DFT results

Formula & Space group & Method & Result \\
\hline
Ba3ClF5 & R3m & r²SCAN & conventional cell volume (hexagonal axes) 563.5 Å³; number of formula units Z 3 \\
NbTiO4 & P4/mmm & MACE-MPA-0 (machine-learned potential) & conventional cell volume (6 atoms) 61.20 Å³ \\